Q: What does HSE06 give for PtGeSe (space group P213)?
A: The calculated band gap is 1.10 eV.

Q: What does r2SCAN give for Ba7Bi4Al4O7 (space group P-31c)?
A: The calculated band gap is 1.25 eV.

Task: estimate the r2SCAN result for Cd2MgZn3O6 (space group P1).
Answer: calculated band gap 0.95 eV

Q: What does GAM give for a (100)-oriented surface of ScNiSn (space group Pnma) (13.2 Å thick)?
A: The calculated band gap is 0.00 eV.

Task: estimate the HSEsol result for YSbSe3 (space group Cc) (in the unit cell of BiSbSe3).
Answer: calculated band gap 0.82 eV

Task: estimate the r2SCAN result for RbCu (space group Fm-3m) (nonmagnetic calculation).
Answer: calculated band gap 1.44 eV

Q: What does HSE12+SOC give for Au2Cu3NiGa2 (space group Amm2)?
A: The calculated band gap is 0.00 eV.

Task: estimate the r2SCANh result for GaBNP (space group P3m1).
Answer: calculated band gap 1.35 eV